Simulation summary

crystal & space group & functional & result \\
\hline
B2 TiCu & Pm-3m & DFT-r2SCAN & minimum titanium–copper bond distance d$_{min}$ 2.65 angstrom \\
CaCeCu2Ge2 & P-3m1 & DFT-r2SCAN & minimum copper–germanium bond distance d$_{min}$ 2.45 angstrom; minimum cerium–germanium bond distance d$_{min}$ 3.06 angstrom; minimum calcium–copper bond distance d$_{min}$ 3.13 angstrom \\
hexagonal YbCu$_5$ & P6/mmm & DFT-r2SCAN & shortest Cu–Cu bond length 2.47 angstrom; minimum ytterbium–copper bond distance d$_{min}$ 2.89 angstrom \\
Ag$_5$AsO$_6$ & C2/m & DFT-r2SCAN & minimum arsenic–oxygen bond distance d$_{min}$ 1.85 angstrom; minimum silver–oxygen bond distance d$_{min}$ 2.26 angstrom \\
RaGa$_2$Br$_6$ & R3 & r2SCAN+rVV10 & minimum gallium–bromine bond distance d$_{min}$ 2.39 angstrom; minimum radium–bromine bond distance d$_{min}$ 3.34 angstrom \\
MgAg2Ga2 & R-3m & DFT-r2SCAN & shortest Ga–Ga bond length 2.68 angstrom; minimum silver–gallium bond distance d$_{min}$ 2.71 angstrom; minimum magnesium–gallium bond distance d$_{min}$ 2.86 angstrom \\
RbRhTeO$_6$ & P312 & DFT-r2SCAN & minimum tellurium–oxygen bond distance d$_{min}$ 1.94 angstrom; minimum rhodium–oxygen bond distance d$_{min}$ 1.96 angstrom; minimum rubidium–oxygen bond distance d$_{min}$ 2.90 angstrom \\
Rb$_2$CuInCl$_6$ & Fm$\bar{3}$m & r2SCAN+rVV10 & minimum copper–chlorine bond distance d$_{min}$ 2.48 angstrom; minimum indium–chlorine bond distance d$_{min}$ 2.53 angstrom; minimum rubidium–chlorine bond distance d$_{min}$ 3.54 angstrom \\
FrLuSe2 & R-3m & r2SCAN+rVV10 & minimum lutetium–selenium bond distance d$_{min}$ 2.83 angstrom; minimum francium–selenium bond distance d$_{min}$ 3.61 angstrom \\
Ti$_3$Mn & Immm & DFT-r2SCAN & minimum titanium–manganese bond distance d$_{min}$ 2.44 angstrom \\
Ca$_3$HgCl$_8$ & R$\bar{3}$m & r2SCAN+rVV10 & minimum mercury–chlorine bond distance d$_{min}$ 2.70 angstrom; minimum calcium–chlorine bond distance d$_{min}$ 2.72 angstrom \\
Ca$_3$RhIn & Fmmm & DFT-r2SCAN & shortest In–In bond length 2.80 angstrom; minimum calcium–rhodium bond distance d$_{min}$ 2.88 angstrom \\